| Formula | Symmetry | Case | Method | Remark | Result |
|---|---|---|---|---|---|
| calcium ferrite-type strontium indate | - | vacant oxygen site, Wyckoff 4c, x = 0.48, y = 0.25, z = 0.28 | DD-RSH-CAM | further charges may be stable | free-to-bound emission linewidth at 300 K (hole capture in charge state +1) 0.58 eV |
| HfO2 | Pca21 | Ag on Hf's site | hybrid DFT (HSE06) | - | emission linewidth at 300 K for electron capture by the -2 charge state 0.68 eV |
| Ca2LaNbO6 | R3, #146 | calcium antisite on the lanthanum site | r2SCAN with HSE06 band edges | - | emission linewidth at 300 K for electron capture by the 0 charge state 0.67 eV |
| Li2SrGeS4 | I-42m | F on S's site | r2SCAN with HSE06 band edges | - | free-to-bound emission linewidth at 300 K (hole capture in charge state -1) 0.54 eV |